Within r²SCAN, Ti8Co2PdSb4 (titanium cobalt palladium antimonide) (I-42m) is found to have a net magnetic moment μ of 0.00 μB per atom.
Within r²SCAN+rVV10, Cs2CoBr4 (cesium cobalt bromide) (Pnma) is found to have a net magnetic moment μ of 0.00 μB per atom.